Calculated properties

When Tm₂HoRb₃S₆ in C2/m is calculated with r2SCAN+rVV10, the b-axis hole effective mass is 0.63 m_0, the hole effective mass along the a axis is 0.63 m_0 and the out-of-plane hole effective mass (⊥ ab) is 4.7 m_0.
When C-type AlP₃O₉ is calculated with r2SCAN, the hole effective mass mh* at 19° from the (100) normal is 4.9 m_0 and the mh at 19° to [001] is 30 m_0.
We ran r2SCAN+rVV10 on Rb3PbMg2Cl9 in P-3m1 and found that its effective hole mass parallel to the ab plane is 1.8 m_0.
We ran r2SCAN+rVV10 on InCaTlCl₆ in P-31c and found that its effective hole mass parallel to the ab plane is 1.7 m_0 and its hole effective mass along [001] is 0.81 m_0.
We ran r2SCAN+rVV10 on C₂₀H₁₈B₂N₂O₁₂ in P-1 and found that its hole effective mass mh* at 19° from [100] is 13 m_0 and its hole effective mass at 8° from [1−1−1] is 20 m_0.
When HfRb₄O₄ in P-1 is calculated with r2SCAN, the hole effective mass at 20° from the b axis is 5.6 m_0, the hole effective mass at 11° from [1−11] is 7.7 m_0 and the hole effective mass at 18° from [10−1] is 29 m_0.
When AuAg₂FrS₂ in C2/m is calculated with r2SCAN+rVV10, the b-axis hole effective mass is 0.40 m_0, the hole effective mass at 3° from [101] is 0.55 m_0 and the mh at 23° to [001] is 1.3 m_0.
We ran r2SCAN on O3-RhNaO₂ and found that its effective hole mass parallel to the ab plane is 5.0 m_0 and its hole effective mass along [001] is 17 m_0.
We ran r2SCAN on SrPtF6 in P-31c and found that its effective hole mass parallel to the ab plane is 20 m_0 and its hole effective mass along [001] is 3.7 m_0.
We ran r2SCAN+rVV10 on C₁₂H₁₈CdN₁₀O₁₀P₂ in P-1 and found that its hole effective mass at 13° from [110] is 3.0 m_0, its hole effective mass at 10° from [1−1−1] is 9.5 m_0 and its hole effective mass at 12° from [101] is 13 m_0.
When Sr₂SnO₈H₈ in P2₁/c is calculated with r2SCAN, the hole effective mass along [001] is 5.8 m_0, the b-axis hole effective mass is 8.8 m_0 and the hole effective mass perpendicular to the bc plane is 20 m_0.
When C₈H₁₈N₂NiS₂ in Pc is calculated with r2SCAN+rVV10, the hole effective mass mh* at 12° from the (100) normal is 15 m_0.
We ran r2SCAN on Ge₃O₄ in P4₂/mbc and found that its effective hole mass parallel to the ab plane is 2.6 m_0 and its hole effective mass along [001] is 1.6 m_0.
When MnSrF₆ in R-3m is calculated with r2SCAN+U, the effective hole mass parallel to the ab plane is 3.3 m_0 and the hole effective mass along [001] is 12 m_0.
When WBa₂F₈ in C2/m is calculated with r2SCAN+U, the mh at 2° to [001] is 7.2 m_0.
We ran r2SCAN on TlKSiF₆ in P312 and found that its effective hole mass parallel to the ab plane is 2.3 m_0 and its hole effective mass along [001] is 1.4 m_0.
When NiPdB₂O₆ in R-3 is calculated with r2SCAN+U, the effective hole mass parallel to the ab plane is 3.9 m_0 and the hole effective mass along [001] is 1.8 m_0.
We ran r2SCAN+rVV10 on CdErTlCl₆ in P-31c and found that its effective hole mass parallel to the ab plane is 1.9 m_0 and its hole effective mass along [001] is 0.86 m_0.
When Gd₂Rb₂TeS₃ in P3m1 is calculated with r2SCAN+rVV10, the effective hole mass parallel to the ab plane is 0.56 m_0.
We ran r2SCAN+U on Li3CoFeO5 in C2/m and found that its b-axis hole effective mass is 8.4 m_0, its effective mass of holes at 6° to the ab-plane normal is 8.8 m_0 and its hole effective mass mh* at 6° from [100] is 26 m_0.
When Na₃H₅Se₄O₁₆ in P-1 is calculated with r2SCAN, the hole effective mass at 18° from the b axis is 18 m_0, the hole effective mass mh* at 3° from [100] is 27 m_0 and the effective mass of holes at 8° to the ab-plane normal is 45 m_0.
We ran r2SCAN on HfNF in P2₁/c and found that its hole effective mass along [001] is 0.47 m_0 and its b-axis hole effective mass is 0.75 m_0.
When In₂Sr₃P₄ in Pnnm is calculated with r2SCAN+rVV10, the hole effective mass along [001] is 0.25 m_0, the b-axis hole effective mass is 0.62 m_0 and the hole effective mass along the a axis is 1.9 m_0.
When KFeP2O7 in P21/c is calculated with r2SCAN+U, the effective mass of holes at 17° to the ab-plane normal is 4.0 m_0, the b-axis hole effective mass is 4.8 m_0 and the hole effective mass mh* at 17° from [100] is 6.2 m_0.
When C13H15AlN2 in P-1 is calculated with r2SCAN+rVV10, the hole effective mass at 11° from [111] is 1.8 m_0, the hole effective mass at 5° from [1−11] is 5.2 m_0 and the hole effective mass at 8° from [10−1] is 11 m_0.
When KCe2Cl4F3 in Cmmm is calculated with r2SCAN+U, the hole effective mass along the a axis is 32 m_0.
When MoLa₂LiO₆ in P2₁/c is calculated with r2SCAN+U, the mh at 13° to [001] is 6.8 m_0, the b-axis hole effective mass is 9.6 m_0 and the hole effective mass mh* at 13° from the (100) normal is 18 m_0.
When Dion–Jacobson Nb₂PrRbO₇ in Imma is calculated with r2SCAN, the hole effective mass along the a axis is 3.7 m_0, the hole effective mass along [001] is 7.6 m_0 and the b-axis hole effective mass is 15 m_0.
When K2MnF6 in P63mc is calculated with r2SCAN+U, the effective hole mass parallel to the ab plane is 16 m_0 and the hole effective mass along [001] is 32 m_0.
When AgAu3S2 in R-3m is calculated with r2SCAN+rVV10, the effective hole mass parallel to the ab plane is 0.87 m_0 and the hole effective mass along [001] is 1.3 m_0.
We ran r2SCAN+rVV10 on SrRbI₂Br in P4/mmm and found that its effective hole mass parallel to the ab plane is 0.94 m_0.
We ran r2SCAN+rVV10 on C₁₀H₁₀Br₆N₂O₂U in P-1 and found that its hole effective mass at 17° from [111] is 7.4 m_0, its hole effective mass at 19° from the b axis is 13 m_0 and its hole effective mass at 17° from [11−1] is 19 m_0.